Within PET-OMATPES (a learned potential that was trained on r²SCAN), at its own relaxed structure and not DFT's, GdRh2 in Fd-3m, #227 is found to have a cell volume V (Z = 8) of 427.0 Å³ and a volume per atom of 17.79 Å³.
Within HSE06, Pt2NiAgAl6 in P3m1, #156 is found to have a unit cell volume (Z = 1) of 157.1 Å³.
TiNb2Mo3 in Cmmm, #65 was studied in PET-MAD-S 1.6 (machine-learned potential), where its cell volume V equals 199.4 Å³ and its number of atoms in the cell equals 12.
Al6SbAs5 in Cm was studied in HSE06, where its unit cell volume equals 593.8 Å³ and its number of atoms in the cell equals 24.
Within GFN1-xTB (tight binding), B5N4As in I-4m2, #119 is found to have a volume of the unit cell (Z = 2) of 145.3 Å³.
Within PBE+D3(BJ), Zr2S3Se in P3m1 is found to have a cell volume of 136.7 Å³ and a number of formula units Z of 1.
Cd2Ge2PBi2As in P1, #1 was studied in SevenNet-l3i5 (machine-learned potential), where its unit cell volume equals 241.6 Å³, its number of atoms in the cell equals 8 and its volume per atom equals 30.20 Å³.
KCuH2 in R-3m, #166 was studied in r²SCAN+rVV10, where its conventional cell volume (hexagonal axes, Z = 3) equals 236.0 Å³ and its volume per atom equals 19.67 Å³.
NaSbOCl4 in C2/m, #12 was studied in HSE06+D3(BJ), where its conventional cell volume equals 305.7 Å³ and its number of atoms in the cell equals 14.
Within PBEsol, BaCaPd2Si2 in Pmm2 is found to have a unit cell volume of 138.8 Å³, a number of atoms in the cell of 6 and a volume per atom of 23.13 Å³.
Pb2BiNbO6 in C2/m, #12 was studied in r²SCAN+rVV10, where its unit cell volume (Z = 2) equals 297.1 Å³ and its volume per atom equals 14.86 Å³.
Within r2SCAN, PtAgC in P-3, #147 is found to have a conventional cell volume of 921.6 Å³ and a number of formula units Z of 24.
Ag3Zn in R-3m, #166 was studied in LDA, where its volume of the conventional unit cell (hexagonal axes) equals 185.6 Å³ and its number of formula units Z equals 3.
HfZr2N4 in Cmcm, #63 was studied in HSE06, where its unit cell volume (28 atoms) equals 337.1 Å³.
UPt2Al3 in P6/mmm, #191 was studied in HSE06 (remark: not the ground state; doubtful), where its cell volume equals 106.2 Å³ and its number of atoms in the cell equals 6.
Within r²SCAN+rVV10, chalcopyrite ZnGeSb2 is found to have a unit-cell volume of 448.8 Å³ and a number of formula units Z of 4.